We ran HSE06+D3 on α-CO (remark: doubtful: two programs disagree under rev-vdW-DF2) and found that its shortest O–neighbor distance in the first coordination shell is 1.131 angstrom and its longest O–neighbour distance in the first coordination sphere is 1.131 angstrom.